{"compound": "CaRu2GeAs", "space_group": "I4mm", "method": "PBEsol", "unit cell volume [Å³]": 176.4, "number of atoms in the cell": 10}
{"compound": "Be2Ge2As3P", "space_group": "C2", "method": "r²SCAN", "volume of the conventional unit cell [Å³]": 306.6, "number of formula units Z": 2, "volume per atom [Å³]": 19.16}
{"compound": "GaAl5As6", "space_group": "Pmm2", "method": "rSCAN", "unit cell volume (12 atoms) [Å³]": 274.7, "volume per atom [Å³]": 22.89}
{"compound": "Mg4Pt2Zn", "space_group": "R-3m", "method": "r²SCAN", "unit cell volume (hexagonal axes, 21 atoms) [Å³]": 369.6}
{"compound": "CaGeSe4Tl2", "space_group": "I-42m, #121", "method": "PBE0-1/3", "volume of the unit cell (16 atoms) [Å³]": 460.5, "volume per atom [Å³]": 28.78}
{"compound": "PbAl2SnO6", "space_group": "R32", "method": "r²SCAN", "conventional cell volume (hexagonal axes, Z = 3) [Å³]": 319.7}
{"compound": "Cl3H4NPd", "space_group": "P-4m2, #115", "method": "r²SCAN", "volume of the conventional unit cell (9 atoms) [Å³]": 121.6, "volume per atom [Å³]": 13.51}
{"compound": "La12Ni6Hg", "space_group": "Im-3", "method": "r2SCAN+rVV10", "cell volume (Z = 2) [Å³]": 1030, "volume per atom [Å³]": 27.10}
{"compound": "Fe2LaO6Sr", "space_group": "C2, #5", "method": "r²SCAN", "cell volume V [Å³]": 233.0, "number of atoms in the cell": 20}
{"compound": "Mg2Zn2STe3", "space_group": "Pmm2", "method": "TPSS", "cell volume (8 atoms) [Å³]": 230.6}
{"compound": "AcO9Os2Tl3", "space_group": "P-3m1, #164", "method": "r²SCAN", "cell volume V (15 atoms) [Å³]": 223.7}
{"compound": "L10 AuCu", "space_group": "P4/mmm, #123", "method": "PBEsol", "unit cell volume (2 atoms) [Å³]": 28.41}
{"compound": "In4PAsSb2", "space_group": "Pmm2", "method": "PET-OMat-S (machine-learned potential)", "unit cell volume [Å³]": 256.9, "number of formula units Z": 1, "volume per atom [Å³]": 32.11}
{"compound": "Ca2Ru2BC", "space_group": "P4mm", "method": "MS-PBEl", "conventional cell volume [Å³]": 124.6, "number of formula units Z": 1}
{"compound": "Be3Mn4OsTi8", "space_group": "Pm-3m, #221", "method": "PET-OMat-S (machine-learned potential)", "volume of the conventional unit cell (Z = 1) [Å³]": 213.3, "volume per atom [Å³]": 13.33}
{"compound": "CuGeSc", "space_group": "P4/nmm, #129", "method": "r²SCAN", "unit cell volume (Z = 2) [Å³]": 99.06}